r2SCAN meta-GGA predicts that intermetallic La3Mg4Y (P4/mmm) has a unit cell volume of 244.2 Å³ and a number of atoms in the cell of 8. r2SCAN meta-GGA gives Fe6AlGe (iron aluminum germanide) (P4/mmm) a unit cell volume (Z = 1) of 97.04 Å³ and a volume per atom of 12.13 Å³. r²SCAN+rVV10 predicts that intermetallic TaRuNiCu (Pmmm) has a cell volume V of 52.21 Å³, a number of atoms in the cell of 4 and a volume per atom of 13.05 Å³. GGA-PBEsol gives intermetallic Ti4ZnCd (Pmmn) a volume of the unit cell of 199.2 Å³, a number of formula units Z of 2 and a volume per atom of 16.60 Å³. r2SCAN meta-GGA predicts that Li2Lu2Pd2SiGe (R3m) has a unit cell volume (hexagonal axes) of 386.7 Å³, a number of formula units Z of 3 and a volume per atom of 16.11 Å³. GGA-PBEsol gives rock-salt HfN (Fm-3m) a volume of the unit cell of 90.52 Å³, a number of formula units Z of 4 and a volume per atom of 11.32 Å³. r2SCAN meta-GGA predicts that KNa2H3Cl6 (C2/m) has a conventional cell volume (24 atoms) of 603.4 Å³. PET-MAD-S 1.6 (machine-learned potential) predicts that ordered ScSn2.5Ge0.5 (Amm2) has a unit cell volume of 389.6 Å³ and a number of atoms in the cell of 16.